[r2SCAN+rVV10] non-crystalline In0.55Sn0.24Ga0.21Ox (remark: a learned potential made the glass): density = 6.508 g/cm³, Young's modulus = 114.739 GPa, mean coordination of the cations = 5.513, mean bond length = 2.091 Å, formation energy = -1.818 eV/atom
[r2SCAN] La2Ir3Sn (R-3m): field gradient Vzz (La) = 6.14 ×10²¹ V/m², field gradient's asymmetry (La) = 0.00, quadrupole coupling size (La) = 30.6 MHz, highest NQR line (La) = 6.56 MHz, field gradient Vzz (Sn) = -4.22 ×10²¹ V/m², field gradient's asymmetry (Sn) = 0.00
[r2SCAN] Ag2BiV3S6 (P-62m, no. 189): energy of formation = -0.80 eV per atom
[PBEsol] Hf2TiSe2Te4, neutral Ti antisite on the Te site (next to 3 Hf) in a sheet, supercell of 27 atoms (remark: doubtful): work function = 4.43 eV
[r2SCAN+rVV10] WMoSeS3 (P3m1, no. 156), for T = 300 K: frequency below which heat is carried (50%) = 96 cm-1, frequency below which heat is carried (90%) = 142 cm-1
[r2SCAN+U] trilithium hexafluoroferrate (Pna21, no. 33), for T = 300 K: lattice thermal conductivity within one 100 nm grain (a) = 1.5 W/(m K), lattice thermal conductivity within one 100 nm grain (b) = 1.9 W/(m K), lattice thermal conductivity within one 100 nm grain (c) = 2.1 W/(m K)
[r2SCAN+rVV10] orthorhombic YSi(001)/cubic SrZrO3(100) stack, fit 2 (remark: this method failed a lab check: work of separation): work of separation = 1.38 J/m²
[r2SCAN+rVV10] non-crystalline Al0.56Lu0.33Ti0.11O1.56 (remark: a learned potential made the glass): Cahill-Pohl minimum thermal conductivity at 300 K = 1.1 W/(m K), Cahill-Pohl minimum thermal conductivity at high temperature = 1.2 W/(m K), longitudinal speed of sound = 5.60 km/s, transverse speed of sound = 2.98 km/s